| compound | symmetry | method | result |
|---|---|---|---|
| cesium hexafluoroplatinate(IV) | Fm-3m, #225 | r2SCAN | theoretical least direct gap 3.36 eV; theoretical band gap with spin-orbit coupling 3.06 eV |
| Cs2RuF8 | C2/m, #12 | r2SCAN | distance to the next valence band of its spin 0.17 eV; distance to the valence top of the other spin 0.20 eV |
| Y8Ge5As | I-4, #82 | r2SCAN | resistivity times mean free path along worst axis 39.3 ×10⁻¹⁶ Ω m²; spin polarisation of current 39 % |
| ordered HfS0.2Se1.8 | P3m1, #156 | rVV10 | theoretical smallest direct gap 1.197 eV |